Computed values

Task: estimate the r2SCAN + spin-orbit coupling result for RbKIn2Te4 (space group I422).
Answer: r2SCAN+SOC band gap 1.20 eV

Q: What does r2SCAN + spin-orbit coupling give for RbAgS3 (space group C2/c)?
A: The r2SCAN+SOC band gap is 1.29 eV.